Ba by measurement -> Sommerfeld coefficient 2.72 mJ/(mol K²)
PuRh2 (Fd-3m, MgCu2 type) by measurement -> Sommerfeld coefficient 144.9 mJ/(mol K²)
Zr by measurement -> Sommerfeld coefficient 3.03 mJ/(mol K²)
PbMo6Se8 (R-3, Chevrel phase) by measurement -> Sommerfeld coefficient 28.1 mJ/(mol K²)